First-principles data

HSE06 + spin-orbit coupling predicts that CB electrons in Ag2InAlTe4 [I-4, No. 82] has a Seebeck coefficient α for a doping density of 1e+18/cm³ at 600 K of -323 uV/K, a Seebeck coefficient α for a doping density of 1e+19/cm³ at 600 K of -151 uV/K and a Seebeck coefficient α for a doping density of 1e+20/cm³ at 600 K of -85 uV/K. r2SCAN meta-GGA gives Na2Cu(NO3)4 [P2_1/c, No. 14] a mean on-site force constant Φ_ii of Na of 40 N/m, a mean on-site force constant Φ_ii of Cu of 221 N/m, a mean on-site force constant Φ_ii of N of 949 N/m and a mean on-site force constant Φ_ii of O of 392 N/m. r2SCAN+U+rVV10 gives CuC5H6O4·H2O [P2_1/c, No. 14] (remark: the magnetic order is undecided) a maximum magnetic moment on an individual atom of 0.70 μ_B and a ferromagnetic stabilization energy relative to the lowest competing magnetic order of 0.0 meV per magnetic atom. r2SCAN+rVV10 predicts that C8H6O5Pb [P2_1/c, No. 14] has a Pb 6s electron count per atom (filled states) of 1.9, a centre of gravity of the occupied Pb 6s states with respect to the top of the valence band of -4.76 eV, a Pb 6p electron count per atom (filled states) of 0.9, a centre of gravity of the occupied Pb 6p states with respect to the top of the valence band of -3.39 eV, a H 1s electron count per atom (filled states) of 0.6 and a centre of gravity of the occupied H 1s states with respect to the top of the valence band of -5.50 eV. r2SCAN+rVV10 predicts that Fd-3m LiGa(110) on P4/mbm Nb3B2(100) has a work per unit area to separate the interface into two free surfaces of 2.73 J/m², a shortest nearest-neighbor distance across the interface of 2.30 Å and a contact potential V_c of 0.11 eV. r2SCAN meta-GGA gives Sr3CuSn3 [C2/m, No. 12] a cell volume per atom of 30.4 Å³ per atom. perturbation theory (r2SCAN) predicts that Ca4SbBr5 [I4_1/amd, No. 141] (temperature: 300, bands: hse06, carriers: holes, doping: 19) has an ion-clamped dielectric constant passed to AMSET of 4.0. r2SCAN meta-GGA predicts that Pd6Pt2Cu [C2/m] has a volume-normalized absorption cross section of a small nanosphere in water (400–700 nm) of 16 μm²/μm³ and a volume-normalized absorption cross section of a small nanosphere in water (700–1350 nm) of 2.5 μm²/μm³. r2SCAN meta-GGA predicts that W2Rh3B5 [Imm2] has a cell volume per atom of 10.5 Å³ per atom. r2SCAN meta-GGA predicts that CaZn3Sn4O12 [Im-3, No. 204] has an energy above hull (E_hull) of 73 meV per atom, a cohesive energy of 4.56 eV atom⁻¹, a ρ_calc of 6.52 g/cm³ and a formation energy E_f calculated with spin–orbit coupling (SOC) of -1.879 eV atom⁻¹. rev-vdW-DF2 gives Hf6N2O [P-31m] a calculated band gap of 0.00 eV. r2SCAN meta-GGA predicts that PrCrGe3 [P63/mmc] has a real part of the dielectric function at 633 nm of 12 and an imaginary part of the dielectric function at 633 nm of 27.